First-principles data

At the r²SCAN level, SrAg2CuF6 in P21/c shows an elastic constant (C46) of 5.9 GPa. At the SevenNet-l3i5+D3(BJ) (machine-learned potential) level, Al5PAsSb3 in Imm2 shows a lowest optical phonon at the zone centre (negative if imaginary) of 51.80 cm⁻¹. According to r2SCAN+rVV10 shifted to the HSE06 gap, Li$_2$ZrCl$_6$ in #148 has an onset of direct absorption at 1 per μm of 4.94 eV, a computed onset above band gap of 0.11 eV, an onset of direct absorption at 10 per μm of 5.09 eV, a direct absorption at 589 nm of 0.00 per μm and an efficiency of an ideal solar cell 0.5 μm thick by direct absorption of 0.0 %. At the r2SCAN+rVV10 level, AmCl3·6H2O in P2/c shows an other spins edge below the valence band top of 1.86 eV and an other spins edge above the conduction band bottom of 2.60 eV. According to r²SCAN, Ba$_2$Sr$_5$ in #12 has a cohesive energy of 1.85 eV/atom and a density of 2.90 g/cm³. At the r2SCAN+rVV10 level, Dy6CoTe2 in P-62m shows an electrons per atom (filled shells, Te 5p) of 4.3 and a band centre from the Fermi level (filled shells, Te 5p) of -4.44 eV. According to HSE, the (11$\bar{1}$) surface of ordered BeGeAs$_{1.5}$P$_{0.5}$ in #5 (outermost layer P, subsurface BeGe, from the bulk band edges) has a surface electron affinity of 4.18 eV. At the r2SCAN+U level, a statistically disordered mixed crystal of ZnV$_{0.75}$Al$_{1.25}$O$_4$ in #141 shows a volume of 9.9 Å³/atom. At the non-SCC DFTB (tight binding) level, 27R-SiC in R3m (-3% uniaxial strain along [1-100]) shows an energy relative to the unstrained cell of 14.16 meV/atom and a uniaxial stress, positive in tension of -14.66 GPa. At the r²SCAN level, Na$_4$Lu(CO$_3$)$_3$F in #9 shows a volume of 11.8 Å³/atom. At the r2SCAN+rVV10 level, In$_4$Ga$_2$Bi$_3$ in #2 shows a plasma frequency of 5.76 eV, a rms Fermi velocity of 9.81 ×10⁵ m/s, a resistivity times mean free path of 15.5 ×10⁻¹⁶ Ω m², a lowest plasma frequency of 4.81 eV, a highest plasma frequency of 6.38 eV and a resistivity times mean free path along best axis of 13.0 ×10⁻¹⁶ Ω m². At the r²SCAN level, the 193Ir Mössbauer spectrum of Ti$_{11}$Ir$_4$Zn$_9$ in #65 shows an isomer shift against Ir metal (Ir) of 2.17 mm/s. According to r2SCAN+rVV10 and r2SCAN, SeS in #5 has a strongest Raman line of 207 cm-1, a strongest Raman line percent of area of 57, a strongest Raman line efficiency of 17000 ×10⁻⁹ per cm per sr, a total Raman efficiency of 31000 ×10⁻⁹ per cm per sr and a mean electronic permittivity of 6.38. According to r2SCAN with HSE06's shift, amorphous indium-germanium-arsenic-selenium (9 at.% In, 10 at.% Ge, 29 at.% As and 52 at.% Se) (remark: a learned potential made the glass) has a refractive index at 1550 nm of 2.894. At the r2SCAN+rVV10 level, Cr(110) on Ca-ended CaTiO3(010) (orthorhombic perovskite structure) shows a spacing of 1.22 Å. At the r²SCAN level, the (112) surface of SrPd2Zn2 in I4/mmm shows a work function of 3.49 eV.